Formula  Space group  System  Theory  Average lateral strain [%]
Zr2VAl3  R-3m  -2.4% uniaxial strain along [0001]  r²SCAN  0.545
LaLuO3  P3m1, trigonal  -1.5% uniaxial strain along [11-20]  GGA-PBEsol  0.798